[r²SCAN] trigonal Rb2GdYO4 [P-3m1, no. 164]: conventional cell volume = 138.9 Å³, number of formula units Z = 1, volume per atom = 17.36 Å³
[r2SCAN+rVV10] ThCu5Sb3 [P21/m]: conventional cell volume (72 atoms) = 1365 Å³